First-principles data

[r2SCAN] La2SiTe2 [P21/m]: magnetic moment = 0.00 μB per formula unit
[r²SCAN+U] SrLa2MnO6 [Cmcm]: magnetic moment = 0.00 μB per formula unit
[PBE+U] RbMnO2 [P1]: magnetic moment = 0.00 μB per formula unit
[LDA] VS3 [P-1]: magnetic moment = 0.00 μB per formula unit
[r2SCAN] SrNi2B2O6 [I4/mcm]: magnetic moment = 0.00 μB per formula unit
[r2SCAN] PrOs4Si2 [Cmmm] (remark: 4f moments left out): magnetic moment = 0.00 μB per formula unit
[r²SCAN+U] PuO(OH) [P21/m]: magnetic moment = 0.00 μB per formula unit
[r2SCAN] BaPtGe2P [I4mm]: magnetic moment = 0.00 μB per formula unit
[r2SCAN] LiTm7Ta8C16 [P-1] (remark: 4f moments left out): magnetic moment = 0.00 μB per formula unit
[r²SCAN+U] Cs2KCeCl6 [Fm-3m]: magnetic moment = 1.0 μB per formula unit
[r2SCAN] WB4 (tungsten tetraboride) [P63/mmc]: magnetic moment = 0.00 μB per formula unit
[PBEsol] FePtNi2 [P2/m] (remark: another spin order may be lower): magnetic moment = 4.38 μB per formula unit
[r²SCAN+rVV10] Fe3VS4 [P63mc]: magnetic moment = 0.00 μB per formula unit
[r2SCAN] PdPt5Ag2 [I4/mmm]: magnetic moment = 1.00 μB per formula unit
[TM] angelellite (Fe4As2O11) [P-1] (remark: not the ground state): magnetic moment = 18.00 μB per formula unit
[r²SCAN+rVV10] HfVSnS6 [Cm] (remark: another spin order may be lower): magnetic moment = 1.00 μB per formula unit
[r2SCAN] fergusonite lanthanum niobate: magnetic moment = 0.00 μB per formula unit
[PBE+U] Sr2NiGaF9 [P21] (remark: another spin order may be lower): magnetic moment = 2.00 μB per formula unit
[optB88-vdW] Fe3CoPtNi [P4mm] (remark: another spin order may be lower): magnetic moment = 11.00 μB per formula unit
[WC] Hg2Mn3O8 [C2/m] (remark: other calculations of this phase find no net moment): magnetic moment = 9.00 μB per formula unit
[r2SCAN] La2Co17 [R-3m]: magnetic moment = 27.15 μB per formula unit
[r2SCAN] BaTe4 [P21/c]: magnetic moment = 0.00 μB per formula unit
[r²SCAN+rVV10] MgTeS3 [P63]: magnetic moment = 0.00 μB per formula unit
[r2SCAN] Na3Y3PaS8 [R-3m]: magnetic moment = 1.00 μB per formula unit